Within r²SCAN, the V-Mn-Co-Zn compound V3Mn5Co3Zn [P3m1] (remark: doubtful: the cells may be in different spin or electronic states, so their differences needn't come from the stated change; another spin order may be lower) is found to have a net magnetic moment of 4.28 μB/formula unit.
Within r2SCAN+rVV10, TaCo5 [Cmmm] is found to have a net magnetic moment of 6.43 μB/formula unit.
Within HSE06, scandium titanium oxide (Sc2TiO5) [Cmc21] is found to have a net magnetic moment of 0.00 μB/formula unit.
FeTi2CSn [P4/mmm] was studied in revPBE (remark: not the ground state), where its net magnetic moment equals 2.01 μB/formula unit.
sodium manganese vanadium fluoride (Na2MnVF7) [Imma] was studied in PBE+U (remark: another spin order may be lower), where its net magnetic moment equals 7.00 μB/formula unit.
lithium yttrium fluoride (LiYF4) [Cmcm] was studied in r2SCAN0, where its net magnetic moment equals 0.00 μB/formula unit.
strontium molybdenum cobalt oxide (Sr3Mo2CoO9) [Cmcm] was studied in r²SCAN (remark: another spin order may be lower), where its net magnetic moment equals 0.78 μB/formula unit.
the La-Ni compound La7Ni16 [I-42m] was studied in PBEsol, where its net magnetic moment equals 0.00 μB/formula unit.
potassium nickel bromide (K2NiBr5) [I4mm] was studied in PBE0 (remark: another spin order may be lower), where its net magnetic moment equals 1.00 μB/formula unit.
Within PBE, HgCuC2O6 [R-3] (remark: another spin order may be lower) is found to have a net magnetic moment of 1.0 μB/formula unit.
CaFeAs2O7 [P21/c] was studied in r2SCAN+U, where its net magnetic moment equals 0.00 μB/formula unit.
triclinic CuWO4 was studied in LDA (remark: doubtful), where its net magnetic moment equals 0.00 μB/formula unit.
Within r2SCAN+rVV10, titanium molybdenum rhenium sulfide (TiMo2ReS8) [P3m1] (remark: another spin order may be lower) is found to have a net magnetic moment of 0.86 μB/formula unit.
Within r²SCAN, La3Mg2NbO9 [P-3m1] is found to have a net magnetic moment of 0.00 μB/formula unit.
the Fe-Co compound Fe4Co3 [I4/mmm] was studied in r²SCAN, where its net magnetic moment equals 16.79 μB/formula unit.
the Mn-Rh-In compound MnRh4In3 [P4/mmm] was studied in r²SCAN, where its net magnetic moment equals 4.7 μB/formula unit.
zircon-type ScPO4 [I41/amd] was studied in r²SCAN, where its net magnetic moment equals 0.00 μB/formula unit.
MnFeCl2F4 [P-421m] was studied in r2SCAN+U, where its net magnetic moment equals 0.00 μB/formula unit.
Within r²SCAN, VTlF3 [Pm-3m] is found to have a net magnetic moment of 0.00 μB/formula unit.
Within PBEsol, HfMoZrWO8 [P2] (remark: another spin order may be lower) is found to have a net magnetic moment of 3.37 μB/formula unit.
Within PBEsol+U, CaCu3Si2Ge2O12 [C2/m] (remark: another spin order may be lower) is found to have a net magnetic moment of 1.0 μB/formula unit.
Within r2SCANh, zinc beryllium molybdenum nitride (ZnBe2MoN4) [I-42m] is found to have a net magnetic moment of 0.00 μB/formula unit.
the Hf-Co-Mg compound Hf2CoMg [F-43m] was studied in PBEsol+SOC (remark: another spin order may be lower), where its net magnetic moment equals 0.93 μB/formula unit.
PbCuO2Br [Cmmm] was studied in r2SCANh, where its net magnetic moment equals 0.00 μB/formula unit.
TaCoAs [Pnma] was studied in PBE, where its net magnetic moment equals 0.00 μB/formula unit.
Within r2SCAN+U, zinc indium chromium fluoride (ZnIn2CrF6) [I4/mmm] is found to have a net magnetic moment of 4.0 μB/formula unit.
Within r²SCAN, platinum tin phosphide (Pt5SnP) [P4/mmm] is found to have a net magnetic moment of 0.00 μB/formula unit.
Within r²SCAN, the Sc-Mg compound ScMg2 [P4/nmm] (remark: the magnetic order is undecided) is found to have a net magnetic moment of 0.40 μB/formula unit.
strontium nickel tantalum oxide (SrNi2Ta2O7) [I4/mmm] was studied in r²SCAN (remark: another spin order may be lower), where its net magnetic moment equals 2.12 μB/formula unit.
rubidium zinc fluoride (Rb3Zn2F8) [R-3m] was studied in r²SCAN, where its net magnetic moment equals 1.00 μB/formula unit.
Within r²SCAN, sodium copper germanide (NaCuGe) [I4/mmm] is found to have a net magnetic moment of 0.00 μB/formula unit.
Within r²SCAN, copper gallium sulfide (CuGaS2) [Pna21] is found to have a net magnetic moment of 0.00 μB/formula unit.